Q: What does PET-OMAD-S (machine-learned potential) give for cubic PbF$_{2}$ in Fm$\bar{3}$m, no. 225?
A: The volume of the unit cell (Z = 4) is 205.3 Å³.

Task: estimate the DFT (r2SCAN) result for cubic CrMnFe$_{2}$ in F$\bar{4}$3m, no. 216.
Answer: cell volume V 198.1 Å³, number of atoms in the cell 16 and volume per atom 12.38 Å³